With r²SCAN+rVV10 with HSE06 band edges, we obtain for R-3c CaCO3(10-14) on Cmc21 Si2N2O(110) a valence offset (film less substrate) of -1.53 eV and a conduction offset (film less substrate) of -1.05 eV.
Calculations on In2CuIr2CoTi2 (P-4m2, #115) with DFT (r2SCAN) yield a field gradient Vzz (Ti) of -0.37 ×10²¹ V/m², a field gradient's asymmetry (Ti) of 0.77, a quadrupole coupling size (Ti) of 2.19 MHz, a highest NQR line (Ti) of 0.439 MHz, a field gradient Vzz (Co) of 0.14 ×10²¹ V/m² and a field gradient's asymmetry (Co) of 0.00.
Calculations on Ba8Mn3N8 (barium manganese nitride) (C2/m, #12) with DFT (r2SCAN) yield a mean Bader basin volume (Ba) of 27.7 Å³, a mean Bader basin volume (Mn) of 20.3 Å³ and a mean Bader basin volume (N) of 18.2 Å³.
Calculations on the (100) surface of MgHgTe2 (Pmn21) (11.5 Å film) with DFT (LDA) yield a surface ionization energy of 5.51 eV.
With DFT (r2SCAN), we obtain for Hf2Ta2Rh intermetallic (I4/mmm, #139) a permittivity at 633 nm (ε1) of -2.3 and a permittivity at 633 nm (ε2) of 20.
When K3AgO2 (P212121) is measured, the density is 3.45 g/cm³ (single crystal). With DFT (r2SCAN), we obtain for K3AgO2 (potassium silver oxide) (Pnnm, #58) an energy above hull of 15 meV/atom, a cohesive energy of 2.91 eV/atom and a density of 3.21 g/cm³.
Calculations on ordered AgAlTe0.5Se1.5 (C2, #5) with r²SCAN+rVV10 yield an energy of formation of -0.62 eV per atom.
Calculations on NbRu5CoAl5 (I-4m2) (at 9 GPa) with hybrid DFT (HSE06) yield a density of states within about 0.4 eV of the Fermi level of 0.315 states/eV per atom.
Calculations on RhSnS (P21/c) with DFT (r2SCAN) (remark: may be too low, without LO-TO splitting) yield a highest phonon frequency of 392 cm-1.
Calculations on MgAlO5P (P21/c, #14) (at T = 600 K) with DFT (r2SCAN) yield a lattice thermal conductivity (a) of 4.3 W/(m K), a lattice thermal conductivity (b) of 4.7 W/(m K) and a lattice thermal conductivity (c) of 5.1 W/(m K).
Calculations on MgSr2RaSi2O8 (P-3m1, #164) with DFT (r2SCAN) yield an electron density of states mass of 0.39 m_e, an effective density of conduction states at 300 K of 6.1e+18 per cm³, a distance to the next conduction band of 0.67 eV, a hole mass of 2.5 m_e, a hole density of states mass of 4.0 m_e and an effective density of valence states at 300 K of 2e+20 per cm³.
In experiments on Ti2O3 (trigonal, R-3c), the formation enthalpy is -1521 kJ/mol (298 K). With r²SCAN+U, we obtain for Ti2O3 (titanium oxide) (C2/m, #12) an energy of formation of -3.14 eV per atom.
Calculations on Ti2Ta2In intermetallic (I4/mmm, #139) with DFT (r2SCAN) yield a bulk modulus of 137 GPa.
With r²SCAN+rVV10, we obtain for the cubic InP(100)/cubic AgCl(100) interface a shortest distance across of 2.40 Å.
Calculations on L12 Rh3V with DFT (r2SCAN) yield a states at the Fermi level of 0.52 per eV per atom.
Calculations on Y8Ge3CTe4 (R-3m, #166) with r²SCAN+rVV10 yield a plasma frequency of 0.90 eV, a rms Fermi velocity of 3.38 ×10⁵ m/s, a resistivity times mean free path of 219 ×10⁻¹⁶ Ω m², a lowest plasma frequency of 0.89 eV, a highest plasma frequency of 0.92 eV and a resistivity times mean free path along best axis of 217 ×10⁻¹⁶ Ω m².
Calculations on SnF4 (tin fluoride) (I41/amd, #141) with DFT (r2SCAN) yield an electron mass (in the ab plane) of 0.43 m_e and an electron mass (along c) of 0.66 m_e.
Calculations on FrAuTl2 intermetallic (Cmcm, #63) with DFT (r2SCAN) yield a field gradient Vzz (Fr) of -18.8 ×10²¹ V/m², a field gradient's asymmetry (Fr) of 0.61, a field gradient Vzz (Tl) of 9.92 ×10²¹ V/m² and a field gradient's asymmetry (Tl) of 0.46.
With DFT (r2SCAN), we obtain for NbRuRhPt (Pmmm) a states at the Fermi level per eV per atom of its element (Nb 4d) of 0.22, a states at the Fermi level per eV per atom of its element (Ru 4d) of 0.67, a states at the Fermi level per eV per atom of its element (Rh 4d) of 0.49 and a states at the Fermi level per eV per atom of its element (Pt 5d) of 0.27.
With HSE06 + SOC, we obtain for electrons in Cu3PS4 (Pmn21, #31) a Seebeck coefficient at 300 K (doping 1e+18 per cm³) of -595 μV/K, a Seebeck coefficient at 300 K (doping 1e+19 per cm³) of -398 μV/K, a Seebeck coefficient at 300 K (doping 1e+20 per cm³) of -217 μV/K and a Seebeck coefficient at 300 K (doping 1e+21 per cm³) of -68 μV/K.
With DFT (r2SCAN), we obtain for YRhAl2 intermetallic (Cmcm, #63) a resistivity times mean free path along worst axis of 16.8 ×10⁻¹⁶ Ω m².
Calculations on Rb3Ag2CrBr9 (rubidium silver chromium bromide) (P-3m1, #164) with r²SCAN+U+rVV10 yield an energy of formation of -1.20 eV per atom.
Calculations on Au2Zn3Sn2 (P63/mmc) with hybrid DFT (HSE06) yield a calculated band gap of 0.00 eV.
With r²SCAN shifted to the HSE06 gap, we obtain for RbSrCO3F (P-6m2, #187) an onset of direct absorption at 1 per μm of 7.40 eV, a calculated onset above band gap of 1.44 eV, an onset of direct absorption at 10 per μm of 8.65 eV, a direct absorption at 589 nm of 0.00 per μm and an efficiency of an ideal solar cell 0.5 μm thick by direct absorption of 0.0 %.